Calculated properties

At the r2SCAN+rVV10 level, C₁₂H₂₈N₁₂O₂ (P1̄, no. 2) shows a nearest neighbours (H–O) of 0.99 Å, a nearest neighbours (C–H) of 1.08 Å, a nearest neighbours (N–N) of 1.27 Å and a nearest neighbours (C–N) of 1.34 Å.

At the r2SCAN+rVV10 level, BiAsO₃ (P2₁/c, no. 14) shows a nearest neighbours (As–O) of 1.78 Å and a nearest neighbours (Bi–O) of 2.18 Å.